crystal	space group	theory	remark	result
AlInSe$_3$	No. 167	PET-OMat-S+D3(BJ) (machine-learned potential)	-	unit cell volume (hexagonal axes) 677.3 Å³; number of atoms in the cell 30
Co$_6$V$_2$MnGe$_3$	No. 71	GGA-PBEsol	-	cell volume V (24 atoms) 275.7 Å³
NbLiSe$_3$	No. 9	r²SCAN	-	unit cell volume 483.0 Å³; number of atoms in the cell 20
AuRuSc$_2$	No. 123	GGA-PBEsol	-	volume of the conventional unit cell (Z = 1) 69.07 Å³
kesterite-type copper manganese tin selenide	-	r2SCAN+rVV10	-	volume of the conventional unit cell 373.3 Å³; number of formula units Z 2; volume per atom 23.33 Å³
Pb$_2$Rh	No. 139	GGA-PBE	-	cell volume (Z = 2) 146.3 Å³; volume per atom 24.39 Å³
cesium manganese triiodide	No. 194	LDA	-	volume of the unit cell (Z = 2) 342.4 Å³; volume per atom 34.24 Å³
Cu2ZnSnS4	I-42m	rev-vdW-DF2	doubtful	unit cell volume 321.5 Å³; number of atoms in the cell 16; volume per atom 20.10 Å³
NiPrGe$_2$	No. 63	r²SCAN	-	conventional cell volume (Z = 4) 301.1 Å³
AlRh$_8$Ni$_7$	No. 111	r²SCAN	-	cell volume 200.0 Å³; number of atoms in the cell 16
BiAlO3	Cm	GGA-PBEsol	-	unit cell volume (Z = 2) 117.5 Å³; volume per atom 11.75 Å³
MnNi5O8	F-43m	PBE+U	-	unit cell volume (56 atoms) 579.0 Å³
indium(II) sulfide	No. 194	PET-OMAD-S+D3(BJ) (machine-learned potential)	-	volume of the unit cell 197.6 Å³; number of formula units Z 4
Al$_3$Co$_2$Mn	No. 123	HSE	doubtful	unit cell volume (6 atoms) 78.66 Å³; volume per atom 13.11 Å³
WTa$_4$Sc$_7$NaC$_9$F$_6$	No. 8	r²SCAN	-	volume of the unit cell 716.8 Å³; number of atoms in the cell 56; volume per atom 12.80 Å³
Sb2OF8	C2/m	r2SCAN+rVV10	-	conventional cell volume (22 atoms) 346.7 Å³
iodine chloride	No. 14	B3LYP	it relaxed far from the starting structure	unit cell volume (Z = 8) 1887 Å³; volume per atom 118.0 Å³
WNb$_2$TaB$_4$	No. 160	PET-OMAD-S (machine-learned potential)	-	unit cell volume (hexagonal axes) 280.9 Å³; number of atoms in the cell 24
GaLa$_6$Si$_2$	No. 189	r2SCAN+rVV10	-	volume of the conventional unit cell (Z = 1) 259.5 Å³
NiPdPt$_2$Si$_4$	No. 6	GGA-PBEsol	-	volume of the conventional unit cell (Z = 1) 112.5 Å³; volume per atom 14.06 Å³
Pb$_5$Se$_2$S$_2$Te	No. 71	HSE	-	unit cell volume 585.1 Å³; number of atoms in the cell 20; volume per atom 29.26 Å³
hexagonal cadmium(II) selenide	-	TPSS	-	unit-cell volume (Z = 2) 119.1 Å³
yttrium sesquisulfide	No. 62	r2SCAN+rVV10	-	volume of the conventional unit cell 428.0 Å³; number of atoms in the cell 20
Hf2CS2	P-3m1	r²SCAN	-	unit cell volume 93.10 Å³; number of formula units Z 1
SrCa2SiO	P4/mmm	r²SCAN	-	cell volume 111.8 Å³; number of formula units Z 1
AuTa$_{10}$	No. 139	r²SCAN	-	cell volume 395.1 Å³; number of atoms in the cell 22
rock-salt AlP	Fm-3m	SevenNet-l3i5 (machine-learned potential)	-	conventional cell volume 126.9 Å³; number of formula units Z 4; volume per atom 15.86 Å³
chalcopyrite CuBSe$_2$	No. 122	PET-MAD-S 1.6+D3(BJ) (machine-learned potential)	-	cell volume V (16 atoms) 266.1 Å³
Zr$_3$HfN$_4$	No. 47	GGA-PBEsol	-	unit cell volume 93.58 Å³; number of formula units Z 1
Ni$_{13}$Tc$_3$Zr$_6$Si$_7$	No. 160	r²SCAN	-	cell volume V (hexagonal axes, 87 atoms) 1150 Å³; volume per atom 13.22 Å³
orthorhombic AlCl2F	Immm, #71	optB86b-vdW	-	volume of the conventional unit cell (8 atoms) 145.6 Å³
NbSeS$_2$	No. 11	r2SCAN+rVV10	-	unit cell volume (8 atoms) 153.3 Å³